First-principles data

monoclinic Ag2 In1 Sb1 Te4 (#5) | PET-OMat-S (machine-learned potential) | heat of formation: -0.14 eV/atom
rhombohedral C1 N2 O1 Sr2 (#166) | MS1 | heat of formation: -1.51 eV/atom